Calculated properties

SrZrWO6 in #163, temperature: 300 K | r2SCAN | phonon thermal conductivity in the a direction inside one 100 nm grain: 3.0 W/(m K) | lattice thermal conductivity κL of an individual 100 nm crystallite along the b axis: 3.0 W/(m K) | c-axis lattice thermal conductivity of a single 100 nm grain: 1.7 W/(m K)
orthorhombic potassium calcium trifluoride in #62 | r2SCAN | zz component of the K electric-field-gradient tensor in its principal axis system: -1.20 ×10²¹ V/m² | electric field gradient asymmetry η at the potassium nucleus: 0.15 | K quadrupolar coupling constant CQ (absolute value): 1.75 MHz | highest ν_NQR(K): 0.876 MHz | zz component of the Ca electric-field-gradient tensor in its principal axis system: 0.40 ×10²¹ V/m² | electric field gradient asymmetry η at the calcium nucleus: 0.58
MgV4O8 in #6 | r2SCAN+U | atomic volume: 10.6 Å3/atom
Rb4NaF6 in #167 | HSE06 | theoretical band gap: 0.00 eV